Computed values

r²SCAN + spin-orbit coupling run on Sr3Ga3Ge2NbO14 (space group P321), holes (remark: The holes are so heavy that they may hop rather than move in bands, which the calculation assumes) finished: Seebeck coefficient at 300 K and a carrier concentration of 1e+18 cm⁻³ = 753 μV K⁻¹, Seebeck coefficient at 300 K and a carrier concentration of 1e+19 cm⁻³ = 555 μV K⁻¹, Seebeck coefficient at 300 K and a carrier concentration of 1e+20 cm⁻³ = 358 μV K⁻¹, Seebeck coefficient at 300 K and a carrier concentration of 1e+21 cm⁻³ = 166 μV K⁻¹
r²SCAN + spin-orbit coupling run on CaMg2F6 (space group C2/m), electrons finished: Seebeck coefficient at 300 K and a carrier concentration of 1e+18 cm⁻³ = -425 μV K⁻¹, Seebeck coefficient at 300 K and a carrier concentration of 1e+19 cm⁻³ = -233 μV K⁻¹, Seebeck coefficient at 300 K and a carrier concentration of 1e+20 cm⁻³ = -80 μV K⁻¹
r²SCAN + spin-orbit coupling run on In3SiF7 (space group Cm), conduction-band electrons finished: Seebeck coefficient at 300 K and a carrier concentration of 1e+18 cm⁻³ = -527 μV K⁻¹, Seebeck coefficient at 300 K and a carrier concentration of 1e+19 cm⁻³ = -330 μV K⁻¹, Seebeck coefficient at 300 K and a carrier concentration of 1e+20 cm⁻³ = -146 μV K⁻¹, Seebeck coefficient at 300 K and a carrier concentration of 1e+21 cm⁻³ = -37 μV K⁻¹
r²SCAN + spin-orbit coupling run on sulvanite NbCu3Te4 (space group P-43m), conduction-band electrons (remark: The undoped crystal's own electrons and holes change the coefficient by 10 μV/K or more up to 10¹⁸ per cm³ at 900 K, and the second set's often at heavier doping and lower temperature too. Those values hang on the gap, and on giving electrons and holes the same relaxation time. r2SCAN usually makes a gap too narrow. HSE06 gives these bands a gap of 1.41 eV) finished: Seebeck coefficient at 300 K and a carrier concentration of 1e+18 cm⁻³ = -602 μV K⁻¹, Seebeck coefficient at 300 K and a carrier concentration of 1e+19 cm⁻³ = -404 μV K⁻¹, Seebeck coefficient at 300 K and a carrier concentration of 1e+20 cm⁻³ = -214 μV K⁻¹, Seebeck coefficient at 300 K and a carrier concentration of 1e+21 cm⁻³ = -69 μV K⁻¹
HSE06 + spin-orbit coupling run on BaMg2Sn2 (space group P4/nmm), holes finished: Seebeck coefficient at 300 K and a carrier concentration of 1e+21 cm⁻³ = -21 μV K⁻¹
r²SCAN + spin-orbit coupling run on CdCN3H6I3 (space group Cc), conduction-band electrons finished: Seebeck coefficient at 300 K and a carrier concentration of 1e+18 cm⁻³ = -388 μV K⁻¹, Seebeck coefficient at 300 K and a carrier concentration of 1e+19 cm⁻³ = -199 μV K⁻¹, Seebeck coefficient at 300 K and a carrier concentration of 1e+20 cm⁻³ = -65 μV K⁻¹, Seebeck coefficient at 300 K and a carrier concentration of 1e+21 cm⁻³ = -37 μV K⁻¹
HSE06 + spin-orbit coupling run on KAuS (space group Cmcm), electrons finished: Seebeck coefficient at 300 K and a carrier concentration of 1e+18 cm⁻³ = -439 μV K⁻¹, Seebeck coefficient at 300 K and a carrier concentration of 1e+19 cm⁻³ = -244 μV K⁻¹, Seebeck coefficient at 300 K and a carrier concentration of 1e+20 cm⁻³ = -82 μV K⁻¹, Seebeck coefficient at 300 K and a carrier concentration of 1e+21 cm⁻³ = -30 μV K⁻¹
HSE06 + spin-orbit coupling run on GaAgP2S6 (space group C2), conduction-band electrons finished: Seebeck coefficient at 300 K and a carrier concentration of 1e+18 cm⁻³ = -370 μV K⁻¹, Seebeck coefficient at 300 K and a carrier concentration of 1e+19 cm⁻³ = -183 μV K⁻¹, Seebeck coefficient at 300 K and a carrier concentration of 1e+20 cm⁻³ = -55 μV K⁻¹, Seebeck coefficient at 300 K and a carrier concentration of 1e+21 cm⁻³ = -47 μV K⁻¹
r²SCAN + spin-orbit coupling run on thortveitite-type V2Cd2O7, holes finished: Seebeck coefficient at 300 K and a carrier concentration of 1e+18 cm⁻³ = 649 μV K⁻¹, Seebeck coefficient at 300 K and a carrier concentration of 1e+19 cm⁻³ = 451 μV K⁻¹, Seebeck coefficient at 300 K and a carrier concentration of 1e+20 cm⁻³ = 258 μV K⁻¹, Seebeck coefficient at 300 K and a carrier concentration of 1e+21 cm⁻³ = 111 μV K⁻¹
r²SCAN + spin-orbit coupling run on luzonite (Cu3AsS4), holes (remark: The undoped crystal's own electrons and holes change the coefficient by 10 μV/K or more up to 10²⁰ per cm³ at 300 K, up to 10²⁰ at 600 K and up to 10²¹ at 900 K, and the second set's often at heavier doping and lower temperature too. Those values hang on the overlap, and on giving electrons and holes the same relaxation time. r2SCAN can close a real gap. HSE06 gives these bands a gap of 0.72 eV) finished: Seebeck coefficient at 300 K and a carrier concentration of 1e+18 cm⁻³ = 23 μV K⁻¹, Seebeck coefficient at 300 K and a carrier concentration of 1e+19 cm⁻³ = 59 μV K⁻¹, Seebeck coefficient at 300 K and a carrier concentration of 1e+20 cm⁻³ = 175 μV K⁻¹, Seebeck coefficient at 300 K and a carrier concentration of 1e+21 cm⁻³ = 65 μV K⁻¹
HSE06 + spin-orbit coupling run on La3Au3Sb4 (space group I-43d), electrons finished: Seebeck coefficient at 300 K and a carrier concentration of 1e+18 cm⁻³ = -393 μV K⁻¹, Seebeck coefficient at 300 K and a carrier concentration of 1e+19 cm⁻³ = -205 μV K⁻¹, Seebeck coefficient at 300 K and a carrier concentration of 1e+20 cm⁻³ = -78 μV K⁻¹, Seebeck coefficient at 300 K and a carrier concentration of 1e+21 cm⁻³ = -35 μV K⁻¹
r²SCAN + spin-orbit coupling run on Sn2K2S5 (space group C2/c), conduction-band electrons finished: Seebeck coefficient at 300 K and a carrier concentration of 1e+18 cm⁻³ = -515 μV K⁻¹, Seebeck coefficient at 300 K and a carrier concentration of 1e+19 cm⁻³ = -319 μV K⁻¹, Seebeck coefficient at 300 K and a carrier concentration of 1e+20 cm⁻³ = -143 μV K⁻¹, Seebeck coefficient at 300 K and a carrier concentration of 1e+21 cm⁻³ = -43 μV K⁻¹